{"formula": "Cs6OSe2", "sg": "P-3m1", "xc": "r2SCAN meta-GGA", "volume of the conventional unit cell [Å³]": 348.3, "number of atoms in the cell": 9}
{"formula": "NaAlTe2", "sg": "Pmc2_1, No. 26", "xc": "r2SCAN meta-GGA", "volume of the conventional unit cell (8 atoms) [Å³]": 277.0, "volume per atom [Å³]": 34.62}
{"formula": "6H-rubidium magnesium trichloride", "sg": "P6_3/mmc, No. 194", "xc": "r2SCAN+rVV10", "volume of the conventional unit cell [Å³]": 748.2, "number of formula units Z": 6}
{"formula": "AgTi4S8", "sg": "R-3m, No. 166", "xc": "r2SCAN meta-GGA", "volume of the conventional unit cell (hexagonal axes, 39 atoms) [Å³]": 803.8}